First-principles data

Compound; Space group; Case; Method; Remark; Result
IrAlO4; I41md; -; r2SCAN-L; -; mean density of states in a window of roughly ±0.4 eV centred on EF 0.326 states/eV per atom
PdAuIn2; P-3m1; -; TM; -; mean density of states in a window of roughly ±0.4 eV centred on EF 0.403 states/eV per atom
RaCrS2; P4/nmm; spins ferromagnetic; GGA-PBEsol; -; "mean density of states in a window of roughly ±0.4 eV centred on EF 0.232 states/eV per atom; spin polarisation near the Fermi level 63.03 %; highest spin magnetic moment among all atomic sites 3.270 Bohr magnetons"
ordered NbSi0.75Ge0.25S; I-42m; -; rVV10; -; mean density of states in a window of roughly ±0.4 eV centred on EF 0.482 states/eV per atom
Fe11Si5; Pm-3m; -; HSE06 hybrid DFT; -; "mean density of states in a window of roughly ±0.4 eV centred on EF 0.431 states/eV per atom; spin polarisation near the Fermi level -38.83 %; highest spin magnetic moment among all atomic sites 2.941 Bohr magnetons"
Ge3Bi2S6; R3m; -; DFT-LDA; -; mean density of states in a window of roughly ±0.4 eV centred on EF 0.206 states/eV per atom
Fe6Al3VSi2; Cmmm; [001] axis strained uniaxially by +0.8%; AM05; -; mean density of states in a window of roughly ±0.4 eV centred on EF 0.764 states/eV per atom
Sr2AuIn6; P-3m1; -; r2SCAN+rVV10; -; mean density of states in a window of roughly ±0.4 eV centred on EF 0.479 states/eV per atom
TiRh3; Pm-3m; Cu_Ti center, 1 of 8 replaced; GGA-PBEsol; -; mean density of states in a window of roughly ±0.4 eV centred on EF 0.945 states/eV per atom
Ni3Se5O; R3; -; r2SCAN+rVV10; -; "mean density of states in a window of roughly ±0.4 eV centred on EF 0.442 states/eV per atom; modulus of rigidity (Hill average) 25.27 GPa; VRH Young's modulus 65.91 GPa; max. Γ phonon freq. (computed cell) 410.0 cm⁻¹; VRH Poisson's ratio 0.304"
ordered FeS0.5Te0.125Se0.375; I4mm; [100] axis strained uniaxially by +2.4%; r2SCAN+D3(BJ); -; "mean density of states in a window of roughly ±0.4 eV centred on EF 0.637 states/eV per atom; total energy per atom referenced to zero strain 2.765 meV atom⁻¹; tension-positive uniaxial stress 2.306 GPa"
CoNiZrSi2; F222; -; GGA-PBEsol; -; mean density of states in a window of roughly ±0.4 eV centred on EF 0.661 states/eV per atom
YLu2Ni3In3; Amm2; -; optPBE-vdW; -; mean density of states in a window of roughly ±0.4 eV centred on EF 0.675 states/eV per atom
ordered Sn0.5Si0.5; P21; -; mBEEF; -; mean density of states in a window of roughly ±0.4 eV centred on EF 0.256 states/eV per atom
TiNb2Al2; P4/mbm; Mn_Ti center, 1 of 6 replaced; HSE06 hybrid DFT; -; "mean density of states in a window of roughly ±0.4 eV centred on EF 0.509 states/eV per atom; spin polarisation near the Fermi level 3.37 %; highest spin magnetic moment among all atomic sites 4.319 Bohr magnetons"
GeSi8C3; P3m1; -; HSE06 hybrid DFT; -; mean density of states in a window of roughly ±0.4 eV centred on EF 0.106 states/eV per atom
Pd3Pt3Si8; P2/m; -; r2SCAN+rVV10; -; mean density of states in a window of roughly ±0.4 eV centred on EF 0.314 states/eV per atom
Hf3S5Te; P3m1; -; r2SCAN meta-GGA; doubtful; mean density of states in a window of roughly ±0.4 eV centred on EF 0.177 states/eV per atom
Ta2V3Co; R-3m; Nb_V center, 1 of 12 replaced; HSE06 hybrid DFT; -; mean density of states in a window of roughly ±0.4 eV centred on EF 0.754 states/eV per atom
Y3Zn2Al3; Cmcm; -; r2SCAN meta-GGA; -; mean density of states in a window of roughly ±0.4 eV centred on EF 0.629 states/eV per atom
TiSn2NbSe8; P3m1; -1% biaxial strain in the (0001) plane; OFR2; -; mean density of states in a window of roughly ±0.4 eV centred on EF 0.294 states/eV per atom
TaIr4Al5; P4/mmm; Nb substituting for Ta, 1 in 4; r2SCAN meta-GGA; -; mean density of states in a window of roughly ±0.4 eV centred on EF 0.248 states/eV per atom
Fr2CrSe2; Ibam; In substituting for Cr, 1 in 6; r2SCAN meta-GGA; -; "mean density of states in a window of roughly ±0.4 eV centred on EF 0.328 states/eV per atom; spin polarisation near the Fermi level 99.43 %; net magnetic moment of the simulation cell (spin only) 21 Bohr magnetons; highest spin magnetic moment among all atomic sites 3.967 Bohr magnetons"
Sr2Pt3Sn; R-3m; -; MS2; -; mean density of states in a window of roughly ±0.4 eV centred on EF 0.453 states/eV per atom
TiCoNiZn; F222; -; DFT-LDA; doubtful: the average over energy may be far from the value at the Fermi level itself, and can even change the other way; mean density of states in a window of roughly ±0.4 eV centred on EF 0.535 states/eV per atom
Zr6CoSn2; P-62m; Co_Sn⁰ center, simulation box of 27 atoms; r2SCAN meta-GGA; -; mean density of states in a window of roughly ±0.4 eV centred on EF 1.007 states/eV per atom
Pd4Si; Fdd2; Sn substituting for Si, 1 in 6; optB88-vdW; -; mean density of states in a window of roughly ±0.4 eV centred on EF 0.486 states/eV per atom
La2CoPt3Ge4; P-4m2; (100)-layered antiferromagnetic order; r2SCAN meta-GGA; -; "mean density of states in a window of roughly ±0.4 eV centred on EF 0.492 states/eV per atom; highest spin magnetic moment among all atomic sites 1.498 Bohr magnetons"
Au4GaSnSb2; I4/mmm; -; DFT-LDA; -; mean density of states in a window of roughly ±0.4 eV centred on EF 0.450 states/eV per atom
ordered In2Se0.5S0.5; R-3m; at 4 GPa; OFR2; -; mean density of states in a window of roughly ±0.4 eV centred on EF 0.347 states/eV per atom
Mg2WRh3; P4/mmm; O_i⁰ center, simulation box of 24 atoms; HISS; -; mean density of states in a window of roughly ±0.4 eV centred on EF 0.392 states/eV per atom
Sr2Zn4GaSn3; P-4m2; -; GGA-PBEsol; -; mean density of states in a window of roughly ±0.4 eV centred on EF 0.256 states/eV per atom